Calculated properties

Meep, on r²SCAN+rVV10 run on In2Sn3Bi2 [Pnnm] finished: contrast of the mask's dense lines = 93.7 %, mask's difference in best focus between two pitches = 19.4 nm
Meep, on r²SCAN+rVV10 run on MAB phase Mo2AlB2 finished: contrast of the mask's dense lines = 97.4 %, mask's difference in best focus between two pitches = 5.3 nm
Meep, on r²SCAN run on MoRu2 [C2/m] finished: contrast of the mask's dense lines = 90.7 %, mask's difference in best focus between two pitches = 14.7 nm
Meep, on r²SCAN+rVV10 run on Os3AgB2 [P-6m2] finished: contrast of the mask's dense lines = 96.1 %, mask's difference in best focus between two pitches = 6.0 nm